Computed values

## V2Ir3Zn (space group P4/mmm, no. 123)
DFT (PBEsol) results
unit cell volume (6 atoms): 81.11 Å³

## SrSc2O4 (space group Ama2)
SevenNet-l3i5+D3(BJ) (machine-learned potential) results
unit cell volume (28 atoms): 473.8 Å³
volume per atom: 16.92 Å³

## CIP (space group Pmmn, no. 59)
HSE06+D3 results
unit cell volume (Z = 2): 221.2 Å³

## CeHf3O8 (space group P1)
DFT (r2SCAN) results
unit cell volume (Z = 1): 141.6 Å³
volume per atom: 11.80 Å³

## RbSr3Cu11AuO16 (space group Imm2, no. 44)
r2SCANh results
unit cell volume: 897.3 Å³
number of formula units Z: 2

## Lu2O2(CO3) (space group Cmcm, no. 63)
DFT (r2SCAN) results
unit cell volume: 367.7 Å³
number of formula units Z: 4
volume per atom: 11.49 Å³

## Lu2Sc6SbAs7 (space group Imm2, no. 44)
DFT (r2SCAN) results
unit cell volume (32 atoms): 697.8 Å³

## La2PdCuAl4 (space group Amm2, no. 38)
DFT (r2SCAN) results
unit cell volume: 336.7 Å³
number of atoms in the cell: 16

## Ni2ZrAl (space group Fm-3m)
OFR2 results
unit cell volume (16 atoms): 223.4 Å³
volume per atom: 13.96 Å³

## GeSeS (space group I2_12_12_1, no. 24)
r2SCAN+rVV10 results
unit cell volume: 302.4 Å³
number of formula units Z: 4
volume per atom: 25.20 Å³

## tetragonal Ruddlesden-Popper Sr3Hf2O7 (space group I4/mmm)
DFT (PBEsol) results
unit cell volume: 346.9 Å³
number of formula units Z: 2

## Ta5W2 (space group R-3m)
hybrid DFT (HSE06) results
unit cell volume (hexagonal axes): 364.5 Å³
number of atoms in the cell: 21

## TiMoRu3Ir3 (space group P4mm, no. 99)
DFT (PBEsol) results
unit cell volume (Z = 1): 112.1 Å³
volume per atom: 14.01 Å³

## Hf5Ge3 (space group P6_3/mcm, no. 193)
DFT (r2SCAN) results
unit cell volume (Z = 2): 303.5 Å³

## HfNbCN (space group P4/mmm, no. 123)
SCAN results
unit cell volume (Z = 1): 45.23 Å³

## Ca5Te3SSe (space group Cm, no. 8)
SevenNet-0 (machine-learned potential) results
unit cell volume: 594.8 Å³
number of atoms in the cell: 20